First-principles data

r²SCAN run on CdAsP (I2₁2₁2₁), absolute temperature 600 K finished: frequency below which heat is carried (50%) = 31 cm-1, frequency below which heat is carried (90%) = 96 cm-1
r²SCAN run on AgIn₅S₈ (F4̄3m), absolute temperature 300 K finished: frequency below which heat is carried (50%) = 29 cm-1, frequency below which heat is carried (90%) = 106 cm-1